Calculated properties

## tetragonal NaSmS2 in P4/mmm
GGA-PBE results
remark: another spin order may be lower
magnetic moment per formula unit: 5.0 μB

## tetragonal BaAg3P in I4/mmm
r²SCAN results
magnetic moment per formula unit: 0.00 μB

## K3BiF6 in P21/c
r2SCAN+rVV10 results
magnetic moment per formula unit: 0.00 μB

## orthorhombic MgMnO2(OH)2 in Fdd2
PBE+U results
magnetic moment per formula unit: 3.00 μB

## monoclinic Ni25Bi15S16 in Pm
r2SCAN+rVV10 results
magnetic moment per formula unit: 0.00 μB

## monoclinic Tl2Hg3S4 in C2
r2SCAN+rVV10 results
magnetic moment per formula unit: 0.00 μB

## monoclinic In3UBr6 in P2_1/c
r2SCAN+U results
magnetic moment per formula unit: 3.0 μB

## monoclinic CuF2 in P2_1/c
r2SCAN+D4 results
remark: in its own antiferromagnetic order
magnetic moment per formula unit: 0.00 μB

## cubic Ba6In2NF in Fm-3m
r2SCAN+rVV10 results
magnetic moment per formula unit: 1.75 μB

## tetragonal LaSF in P4/nmm
r2SCAN+D4 results
magnetic moment per formula unit: 0.00 μB

## Ba5MoV4O15 in Cmmm
r²SCAN results
remark: another spin order may be lower
magnetic moment per formula unit: 6.0 μB

## tetragonal TaMo2 in I4/mmm
r²SCAN results
magnetic moment per formula unit: 0.00 μB

## tetragonal Ce2Hf2O5Se2 in I4/mmm
r²SCAN results
magnetic moment per formula unit: 2.00 μB

## triclinic Ag16Cu8RuO4(PO4)7 in P1
r²SCAN results
magnetic moment per formula unit: 3.00 μB

## cubic V6CoRh in Pm-3
r²SCAN results
remark: the magnetic order is undecided
magnetic moment per formula unit: 0.00 μB

## orthorhombic TaCu3Po3Se in Pma2
r²SCAN results
magnetic moment per formula unit: 0.00 μB